Computed values

Crystal	Symmetry	Case	lab value	Theory	Workfunction [eV]
CaRu2B2	Fddd	(1 1 1) facet	-	DFT (r2SCAN)	3.09
HfSi2	Fddd	(1 0 0) facet	HfSi2 (Cmcm): work function 4.51 eV (298 K)	DFT (r2SCAN)	4.00
HfNbCN	R3m	(11-20) facet, 9.6 Å thick layer	-	DFT (PBEsol)	3.19
BaSi	Cmcm	(0 1 0) facet	-	DFT (PBE)	1.64
SrPt3	R-3m	(10-14) facet	-	DFT (r2SCAN)	3.22
RuIr	Pmma	(1 0 0) facet	-	DFT (r2SCAN)	5.36
GaSb	I-4m2	(1 0 0) facet, 8.2 Å thick layer	GaSb (F-43m): work function 4 eV (single crystal, (100) face, p-type)	DFT (PBE)	4.41
TaNbP2	Imm2	(1 0 0) facet, 8.3 Å thick layer	-	DFT (PBE)	4.73
TaS2	-	2D slab, bilayer, parallel stacking, S over S	-	PBE+D3(BJ)	5.92
AuCuSb2	P-3m1	(10-10) surface, 3.7 Å film	-	PBEsol+D3	3.80
CaLaAgSi2	Cmcm	(0 1 0) facet	-	DFT (r2SCAN)	2.04
LaMgAl	Pnma	(100) surface	-	DFT (r2SCAN)	2.20